Simulation summary

| formula | space group | case | method | cleavage energy E_cl [J/m^2] |
|---|---|---|---|---|
| As2S2Se | P2_1/c | freestanding sheet, 1 ML | rVV10 | 0.39 |